DFT-PBEsol run on Cu₃Nb in P4/mmm finished: cell volume (4 atoms) = 51.66 Å³, volume per atom = 12.92 Å³
DFT-HSE06 run on Sr2ScNbO6 in P21/c finished: unit cell volume = 260.2 Å³, number of atoms in the cell = 20, volume per atom = 13.01 Å³
r²SCAN+rVV10 run on In4ZrSe2S6 in R3m finished: conventional cell volume (hexagonal axes) = 945.0 Å³, number of atoms in the cell = 39, volume per atom = 24.23 Å³
DFT-PBEsol run on beta-Si3N4 in P63/m finished: cell volume V = 146.7 Å³, number of formula units Z = 2
r²SCAN+rVV10 run on Ta₂Tl₄S₁₁ in P1̄ finished: conventional cell volume (Z = 2) = 865.3 Å³, volume per atom = 25.45 Å³
DFT-PBEsol run on Rh₃Co₃Nb₂ in Fmmm finished: unit cell volume (Z = 4) = 415.3 Å³, volume per atom = 12.98 Å³
DFT-r2SCAN run on HgAgSbSe₂ in P2₁/m (remark: doubtful: it relaxed to a cell whose proportions differ from the given one's by over 8%) finished: unit cell volume (Z = 2) = 312.1 Å³, volume per atom = 31.21 Å³
DFT-r2SCAN run on SnNbZr in I4/mmm finished: unit-cell volume = 255.0 Å³, number of atoms in the cell = 12, volume per atom = 21.25 Å³
DFT (LDA) run on In3PAs2 in P3m1 finished: unit cell volume (6 atoms) = 160.5 Å³, volume per atom = 26.74 Å³
DFT (LDA) run on AlWO₄ in C2/m finished: volume of the conventional unit cell = 232.1 Å³, number of atoms in the cell = 24
r²SCAN+SOC run on Nb₃Si in I4̄ finished: cell volume V (32 atoms) = 545.3 Å³, volume per atom = 17.04 Å³
SCAN run on tetragonal PTO in P4mm finished: conventional cell volume = 63.09 Å³, number of formula units Z = 1